Simulation summary

r2SCAN+rVV10 gives C₁₆H₁₈N₂S₂ (space group P2₁/c, No. 14) a unit cell volume (76 atoms) of 741.8 Å³.
BLYP+D3(BJ) gives In₃GaN₄ (space group I4̄2m, No. 121) a unit cell volume (16 atoms) of 241.0 Å³.
r2SCAN+rVV10 predicts that RuRhInSb₄ (space group P1̄, No. 2) has a unit cell volume of 327.2 Å³ and a number of atoms in the cell of 14.
r2SCAN predicts that La₄Cu₂LiZnSi₄ (space group Imm2, No. 44) has a unit cell volume of 532.2 Å³ and a number of formula units Z of 2.